Simulation summary

[r²SCAN+rVV10 shifted to the HSE06 gap] CsHoZnSe3 (Cmcm): static index of refraction (electronic only) = 2.30, high-frequency dielectric constant ε∞ = 5.27, real refractive index (589 nm) = 2.42, Δn(λ → ∞) = 0.116, birefringence at a wavelength of 589 nm = 0.147, Abbe coefficient = 13
[r²SCAN+rVV10 shifted to the HSE06 gap] C10H15NO2 (P-1): static index of refraction (electronic only) = 1.70, high-frequency dielectric constant ε∞ = 2.89, real refractive index (589 nm) = 1.75, Δn(λ → ∞) = 0.268, birefringence at a wavelength of 589 nm = 0.347, Abbe coefficient = 17